ZrAgGa2 (P4/mmm, tetragonal) by HSE06 hybrid DFT -> bulk modulus 110 GPa
TaMnPt2 (I4/mmm) by r2SCAN meta-GGA -> bulk modulus 226 GPa
FeNi9Pt2 (P4/mmm, tetragonal) by r2SCAN meta-GGA -> bulk modulus 220 GPa
AlGeTe (R-3m) by r2SCAN+rVV10 -> bulk modulus 32 GPa
AgInSn (Ima2, orthorhombic) by DFT (PBEsol) -> bulk modulus 68 GPa
MgScSn2 (P4/mmm, tetragonal) by MACE-MPA-0 (machine-learned potential) -> bulk modulus 57 GPa
ordered Ti0.25Hf0.75B (Pmm2, orthorhombic) by PET-OMAD-S (machine-learned potential) -> bulk modulus 175 GPa
Mn2NiAl3 (P4/mmm, tetragonal) by DFT (PBEsol) -> bulk modulus 151 GPa
gamma-glycine (C2H5O2N) (P31, trigonal) by r2SCAN+rVV10 -> bulk modulus 32 GPa
Mg4NiIrIn2 (P-6m2, hexagonal) by r2SCAN meta-GGA -> bulk modulus 82 GPa
LaScAgGa (F-43m, cubic) by r2SCAN meta-GGA -> bulk modulus 68 GPa
SiTe2 (R-3m, rhombohedral) by r2SCAN+D4 -> bulk modulus 28 GPa
vasilite (Pd16S7) by r2SCAN meta-GGA -> bulk modulus 144 GPa
Hf6FeTe2 (P-62m, hexagonal) by r2SCAN meta-GGA -> bulk modulus 128 GPa
Cs2PtCl4 (P4/mmm, tetragonal) by r2SCAN+rVV10 -> bulk modulus 13 GPa
LaRh2Ga3 (P6/mmm) by r2SCAN meta-GGA -> bulk modulus 126 GPa